First-principles data

Formula & Space group & Theory & Rashba contribution to the spin texture at the valence band edge (HSE06) [%] \\
\hline
CsPbF3 & R3c & HSE06 with spin-orbit coupling & 100 \\